{"compound": "PdBi₂", "space_group": "Cmce", "method": "r2SCAN", "cell volume V (12 atoms) [Å³]": 309.4}
{"compound": "CsSeH", "space_group": "Pnna", "method": "HSE06", "unit cell volume [Å³]": 711.4, "number of atoms in the cell": 24}
{"compound": "BaSrPb₂Sn₂", "space_group": "P2/m", "method": "r2SCAN", "unit cell volume (6 atoms) [Å³]": 213.5, "volume per atom [Å³]": 35.59}
{"compound": "CsCdAlSe₃", "space_group": "C222₁", "method": "r2SCAN", "cell volume V [Å³]": 802.3, "number of formula units Z": 4, "volume per atom [Å³]": 33.43}
{"compound": "SrMg₂Sb₂", "space_group": "P-3m1", "method": "PET-MAD-S 1.6 (machine-learned potential)", "unit-cell volume [Å³]": 151.5, "number of formula units Z": 1, "volume per atom [Å³]": 30.29}
{"compound": "LiNi4As2", "space_group": "P42/mnm", "method": "r2SCAN", "cell volume (Z = 2) [Å³]": 182.3}
{"compound": "GdY₃Ni₄", "space_group": "Pm", "method": "r2SCAN", "unit cell volume (8 atoms) [Å³]": 161.1, "volume per atom [Å³]": 20.14}
{"compound": "CaGa2Se2Te2", "space_group": "Cccm", "method": "PBEsol", "volume of the unit cell (Z = 4) [Å³]": 770.1, "volume per atom [Å³]": 27.51}
{"compound": "kotulskite (PdTe)", "method": "PBEsol", "cell volume (4 atoms) [Å³]": 84.08, "volume per atom [Å³]": 21.02}
{"compound": "CuHg2GaSe4", "space_group": "Fmm2", "method": "r2SCAN", "cell volume V [Å³]": 817.2, "number of atoms in the cell": 32}
{"compound": "CaGa₂", "space_group": "I4₁/amd", "method": "PBEsol", "cell volume [Å³]": 264.2, "number of formula units Z": 4}
{"compound": "NaSi", "space_group": "C2/c", "method": "SevenNet-l3i5+D3(BJ) (machine-learned potential)", "unit cell volume (Z = 16) [Å³]": 691.5}
{"compound": "CrGaSe₃", "space_group": "P2₁/m", "method": "rVV10", "cell volume (10 atoms) [Å³]": 242.3, "volume per atom [Å³]": 24.23}
{"compound": "cubic BaZrO₃", "space_group": "Pm-3m", "method": "PBEsol", "volume of the conventional unit cell (Z = 1) [Å³]": 73.59}
{"compound": "AgCuIn₄", "space_group": "I422", "method": "r2SCAN", "volume of the unit cell (12 atoms) [Å³]": 251.3}
{"compound": "HfS2Br2", "space_group": "P-1", "method": "PET-MAD-S 1.6+D3(BJ) (machine-learned potential)", "volume of the unit cell [Å³]": 258.1, "number of formula units Z": 2}
{"compound": "TiVCr", "space_group": "Imma", "method": "MACE-MPA-0 (machine-learned potential)", "cell volume (Z = 4) [Å³]": 172.6}
{"compound": "Ba4ZrN4", "space_group": "P-1", "method": "HSE06", "unit-cell volume [Å³]": 404.3, "number of atoms in the cell": 18}
{"compound": "PbCd₃TeSSe₂", "space_group": "Cm", "method": "r2SCAN", "volume of the unit cell (16 atoms) [Å³]": 490.3}
{"compound": "Hf₂Ag", "space_group": "I4/mmm", "method": "PBEsol", "unit cell volume [Å³]": 119.5, "number of formula units Z": 2}
{"compound": "NbP", "space_group": "Pnma", "method": "PBEsol", "volume of the unit cell [Å³]": 118.3, "number of formula units Z": 4}
{"compound": "MoSBr", "space_group": "F-43m", "method": "r2SCAN", "unit-cell volume [Å³]": 1008, "number of formula units Z": 16}
{"compound": "ZrSe₂", "space_group": "R-3m", "method": "PET-OMat-S+D3(BJ) (machine-learned potential)", "cell volume (hexagonal axes) [Å³]": 225.6, "number of formula units Z": 3}
{"compound": "β-Pd₃Mg", "space_group": "Pm-3m", "method": "PBE", "volume of the unit cell (4 atoms) [Å³]": 62.43}